First-principles data

* tetragonal V$_3$MoRu$_2$ (No. 123): r²SCAN + spin-orbit coupling total spin magnetisation (μ₀M_spin) 0.10 T
* tetragonal NiSnTaO$_6$ (No. 102): r²SCAN + spin-orbit coupling total spin magnetisation (μ₀M_spin) 0.12 T